| formula | symmetry | method | remark | total spin moment [μB/formula unit] |
|---|---|---|---|---|
| Sr2ThS3 | C2/m | PBEsol | - | 0.00 |
| Hg4Pt2K | P4/mmm | r2SCAN | - | 0.00 |
| MnCo2Ge | Fm-3m | OFR2 | - | 5.0 |
| RuMnP4 | P2/m | SCAN | another spin order may be lower | 1.00 |
| full-Heusler GaZrCo2 | - | PBE | - | 1.0 |
| AlCuSi2P4 | I-4 | r²SCAN+rVV10 | - | 0.00 |
| MgZnAl2GeTe3 | P21 | HSE06 | - | 0.00 |
| MoY3N5 | P63mc | r2SCAN | - | 0.00 |
| Mn3Ga4 | R-3m | HSE06 | another spin order may be lower | 10.98 |
| Fe2CaSrO5 | P212121 | r2SCAN | - | 0.00 |
| Pb13Rh4Sr3 | Pm-3n | r2SCAN | - | 0.00 |
| GaCoLu | Pnma | r2SCAN | - | 0.00 |
| N8O16Sb7AsF48 | Immm | optB86b-vdW | - | 0.00 |
| Rb2TlAlF6 | Fm-3m | r2SCAN | - | 0.00 |
| V2PuTlO8 | C2/m | r²SCAN+U | - | 3.0 |
| Ni5PdFeMn | P4/mmm | LDA | doubtful; another spin order may be lower | 9.42 |
| FeBiO3 | R3m | PBE | other calculations of this phase find no net moment | 3.09 |
| Si2O3S | Cmcm | r²SCAN+rVV10 | - | 0.00 |
| RbCuGaF6 | P312 | r2SCAN | another spin order may be lower | 1.00 |
| CdRb2GeTe4 | I-42m | HSE06 | - | 0.00 |
| Gd2BaO3 | C2/m | PBEsol | - | 0.00 |
| W2Cr2O9 | R-3c | r²SCAN+U | - | 0.00 |
| AlPd4La | P4/mmm | r2SCAN | - | 0.00 |
| ZrSc | Pmma | r2SCAN | - | 0.00 |